Computed values

Formula & Symmetry & Case & Functional & Remark & Result \\
\hline
Mg2CoNb2O8 & C2/c & - & r2SCAN+U & - & heat capacity at constant volume (50 K) 23 J/(mol K); heat capacity at constant volume (100 K) 86 J/(mol K); heat capacity at constant volume (200 K) 187 J/(mol K); heat capacity at constant volume (298 K) 242 J/(mol K); heat capacity at constant volume (600 K) 299 J/(mol K); heat capacity at constant volume (1000 K) 315 J/(mol K) \\
V2La3N6 & I4/mmm, tetragonal & - & DFT-r2SCAN & - & energy above the convex hull 0.0 meV/atom; cohesive energy per atom 6.07 eV atom⁻¹; D(E_F) 0.25 per eV per atom; band-structure Sommerfeld coefficient γ_band 6.5 mJ/(mol K²); mass density 6.58 g/cm^3 \\
Al2PdHf2 & P4/mbm, tetragonal & - & DFT-r2SCAN & - & energy above the convex hull 45 meV/atom; cohesive energy per atom 5.41 eV atom⁻¹; D(E_F) 0.35 per eV per atom; band-structure Sommerfeld coefficient γ_band 4.10 mJ/(mol K²); mass density 9.60 g/cm^3; SOC-corrected formation energy -0.613 eV atom⁻¹ \\
Y6Co2Au & Immm & - & DFT-r2SCAN & - & energy above the convex hull 42 meV/atom; cohesive energy per atom 4.42 eV atom⁻¹; D(E_F) 0.89 per eV per atom; band-structure Sommerfeld coefficient γ_band 18.99 mJ/(mol K²); mass density 6.37 g/cm^3; SOC-corrected formation energy -0.257 eV atom⁻¹ \\
Ba2B2O5 & P21/c, monoclinic & - & DFT-r2SCAN & - & lattice vibrational entropy at 50 K 23.4 J/(mol K); lattice vibrational entropy at 100 K 67.5 J/(mol K); lattice vibrational entropy at 200 K 142.2 J/(mol K); lattice vibrational entropy at 298 K 198.0 J/(mol K); lattice vibrational entropy at 600 K 318.6 J/(mol K); lattice vibrational entropy at 1000 K 423.0 J/(mol K) \\
Ga2Hf9MgSb4 & I-42m, tetragonal & element: Sb & r2SCAN+rVV10, harmonic & - & upper-to-lower edge frequency ratio of the lowest phonon band gap (r2SCAN, 1 if no gap) 1.08; r2SCAN ZPE 25.9 meV/atom; vibrational contribution to the entropy at 298 K using the r²SCAN functional 608 J/(mol K); Sb phonon band center from r2SCAN 141 cm^-1; antimony mean force constant ⟨F⟩ calculated with r2SCAN 166 N/m; single-axis r.m.s. atomic displacement √⟨u²⟩ of Sb at T = 0 K (r2SCAN meta-GGA) 0.0351 Å \\
CrRh2Si & Cmcm, orthorhombic & - & DFT-r2SCAN & - & energy above the convex hull 11 meV/atom; cohesive energy per atom 5.33 eV atom⁻¹; D(E_F) 0.45 per eV per atom; band-structure Sommerfeld coefficient γ_band 4.24 mJ/(mol K²); mass density 8.88 g/cm^3 \\
AlFe2B2 MAB phase & - & +2.4% [100] uniaxial strain & PBEsol+DMFT & - & electronic heat capacity coefficient 31.510 mJ/(mol K²) \\
amorphous Co62B22Zr16 & - & - & DFT-r2SCAN & a learned potential made the glass & vibrational entropy at 300 K 3.10 k_B per atom; ZPE 48.1 meV/atom \\
Mo4W3V4 & C2/m, monoclinic & - & DFT-r2SCAN & - & energy above the convex hull 15 meV/atom; cohesive energy per atom 6.02 eV atom⁻¹; D(E_F) 0.51 per eV per atom; band-structure Sommerfeld coefficient γ_band 13.3 mJ/(mol K²); mass density 11.6 g/cm^3; SOC-corrected formation energy -0.098 eV atom⁻¹ \\
CuNi4Se8 & F-43m & - & DFT-r2SCAN & - & energy above the convex hull 12 meV/atom; cohesive energy per atom 3.61 eV atom⁻¹; D(E_F) 0.57 per eV per atom; band-structure Sommerfeld coefficient γ_band 17.6 mJ/(mol K²); mass density 6.20 g/cm^3 \\
pyrite-type MnSe2 & Pa-3, cubic & - & r2SCAN, quasi-harmonic to first order, at constant pressure, with the electrons' part, if any & - & r2SCAN isobaric heat capacity at room temperature 72.6 J/(mol K) \\